crystal  symmetry  theory  remark  result
Nb₄NiSi  P4/mcc  r2SCAN meta-GGA  -  volume of the conventional unit cell (12 atoms) 191.3 Å³
LiCrGe₂O₆  Cm  r2SCAN+U  -  cell volume V 188.0 Å³; number of formula units Z 2
B₂PSb  C2/m  HSE06 hybrid DFT  -  cell volume (Z = 2) 101.3 Å³
Sn2SiGeO8  P1  DFT (PBEsol)  -  cell volume (12 atoms) 217.2 Å³
ZrSeS  Imma  DFT (PBEsol)  -  unit cell volume (24 atoms) 570.3 Å³
RbBa₂PtO₄  I4/mmm  r2SCAN meta-GGA  -  unit-cell volume 293.0 Å³; number of formula units Z 2
ordered PdIn₀.₅Ga₀.₅  P4/mmm  r2SCAN meta-GGA  -  unit-cell volume 63.97 Å³; number of atoms in the cell 4
YHfZr  P3m1  r2SCAN meta-GGA  -  unit cell volume 76.60 Å³; number of atoms in the cell 3
InAl₂Sb₃  I-4m2  DFT (PBEsol)  -  cell volume 371.9 Å³; number of formula units Z 2
TaNbCN  P6₃mc  vdW-DF-C09  -  volume of the conventional unit cell (Z = 2) 88.25 Å³; volume per atom 11.03 Å³
CsPt₂S₃  R-3m  r2SCAN meta-GGA  -  volume of the conventional unit cell (hexagonal axes, 36 atoms) 936.0 Å³
anticotunnite caesium selenide  -  HSE06+D3  -  unit-cell volume (12 atoms) 493.2 Å³
PbSb2O6-type SrSb2O6  P-31m  DFT (PBE)  -  cell volume (9 atoms) 136.1 Å³
3R-CaSi2  R-3m  vdW-DF  -  volume of the conventional unit cell (hexagonal axes) 209.7 Å³; number of atoms in the cell 9
V  Im-3m  DFT-LDA  -  unit-cell volume 25.06 Å³; number of atoms in the cell 2
geikielite (magnesium metatitanate)  -  r2SCAN meta-GGA  -  unit cell volume (hexagonal axes) 306.9 Å³; number of atoms in the cell 30
Sn₂Hg₆Se₅Te₃  Pm  rVV10  -  unit cell volume 440.8 Å³; number of formula units Z 1
Ti₄Ta₂CoNi  P4/mmm  r2SCAN meta-GGA  -  unit cell volume 122.6 Å³; number of formula units Z 1; volume per atom 15.33 Å³
Be₃Hg₅S₆Se₂  P3m1  DFT (PBEsol)  -  unit cell volume (16 atoms) 345.2 Å³
lanthana  Pbcn  r2SCAN meta-GGA  -  unit cell volume 345.0 Å³; number of formula units Z 4
Ta3NbAs4S4  Pm  DFT (PBEsol)  -  cell volume V 209.3 Å³; number of formula units Z 1; volume per atom 17.44 Å³
SnGeO₄  Cmmm  rigid-ion Morse (force field)  -  unit-cell volume 127.6 Å³; number of formula units Z 2
Ru₇Al₃  C2/m  PET-OMAD-S (machine-learned potential)  -  unit cell volume 268.3 Å³; number of atoms in the cell 20; volume per atom 13.42 Å³
Cs₂SnCl₄  I4/mmm  r2SCAN+rVV10  -  unit cell volume (14 atoms) 518.1 Å³
Co₂Al₂PbSi  Imma  MACE-MPA-0 (machine-learned potential)  -  cell volume 378.1 Å³; number of atoms in the cell 24; volume per atom 15.75 Å³
SmCdGa  P-62m  r2SCAN meta-GGA  -  unit-cell volume (9 atoms) 206.0 Å³
Cd₃Pr  Fm-3m  DFT (PBE)  not the ground state  unit cell volume (16 atoms) 399.1 Å³
TbMnSi  P4/nmm  r2SCAN meta-GGA  -  cell volume (Z = 2) 116.3 Å³; volume per atom 19.38 Å³
TlC4N3  P-1  r2SCAN meta-GGA  -  unit-cell volume (16 atoms) 305.0 Å³
Th3P4-type hafnium(IV) nitride  -  r2SCAN meta-GGA  -  volume of the unit cell (28 atoms) 301.8 Å³
Ti₃WAl₂C₂  P3m1  MACE-MPA-0 (machine-learned potential)  -  unit cell volume (Z = 1) 108.8 Å³
titanium silicocarbide  P6₃/mmc  r2SCAN meta-GGA  -  volume of the conventional unit cell 144.1 Å³; number of formula units Z 2